DFT results

HfTiMoCo in P4mm by LDA → volume of the unit cell (Z = 1) 59.13 Å³
Fe₄CoPt₂Ni in R3m, No. 160 by EAM (force field) → volume of the unit cell (hexagonal axes, Z = 3) 280.0 Å³